Calculated properties

Crystal, Symmetry, System, Method, Work function [eV]
MgPdSi(001), "P2_1/c, #14", terminated by Pd over Pd, r2SCAN meta-GGA, 4.39